DFT results

With r2SCAN, we obtain for RhSnS in P21/c, no. 14 a volume of the conventional unit cell (Z = 4) of 225.7 Å³.

With HSE06, we obtain for Sr9Ag2Zn4O14 in C2/m a cell volume of 908.9 Å³ and a number of formula units Z of 2.